Compound & Space group & Method & Result \\
\hline
Sc$_2$BAlN$_4$ & P3m1 & DFT-PBEsol & unit cell volume 89.76 Å³; number of atoms in the cell 8 \\
orthorhombic BaI2 & Pnma & r²SCAN+rVV10 & unit cell volume (12 atoms) 500.9 Å³ \\
Sc$_4$PSe$_3$ & Pm$\bar{3}$m & PET-OMAD-S (machine-learned potential) & unit cell volume 153.8 Å³; number of formula units Z 1; volume per atom 19.22 Å³ \\
Na$_2$ScTiO$_4$ & P2/m & MACE-MPA-0 (machine-learned potential) & unit cell volume (Z = 1) 91.84 Å³ \\
Au$_2$In & Cmc2$_1$ & DFT-PBEsol & unit cell volume 229.1 Å³; number of atoms in the cell 12; volume per atom 19.09 Å³ \\
BrIOPb$_{2}$ & Cmme & r²SCAN+rVV10 & unit cell volume 573.2 Å³; number of atoms in the cell 20 \\
hcp aluminium & P6$_3$/mmc & DFT-PBE & unit cell volume (2 atoms) 33.25 Å³ \\
B$_4$C (tetraboron carbide) & Cm & optB88-vdW & unit cell volume 218.1 Å³; number of formula units Z 6 \\
YCo$_2$ & I4$_1$/amd & DFT-r2SCAN & unit cell volume 208.7 Å³; number of formula units Z 4; volume per atom 17.39 Å³ \\
Pd2LiAg3H4 & Amm2 & DFT-PBE & unit cell volume 228.8 Å³; number of formula units Z 2 \\
Na$_6$CTe & Pmmm & DFT-PBEsol & unit cell volume 251.5 Å³; number of atoms in the cell 8; volume per atom 31.44 Å³ \\
AlSiGeTaO8 & I-4m2 & SevenNet-0 (machine-learned potential) & unit cell volume 248.2 Å³; number of formula units Z 2 \\
RbO & Immm & DFT-PBE & unit cell volume (8 atoms) 188.0 Å³ \\
InCrSe$_2$ & P6$_3$/mmc & DFT-r2SCAN & unit cell volume (8 atoms) 181.6 Å³; volume per atom 22.70 Å³ \\
TlCmS$_2$ & R$\bar{3}$m & r²SCAN+rVV10 & unit cell volume (hexagonal axes, 12 atoms) 321.5 Å³; volume per atom 26.79 Å³ \\
B4O3N2 & Cm & DFT-r2SCAN & unit cell volume (Z = 6) 523.3 Å³ \\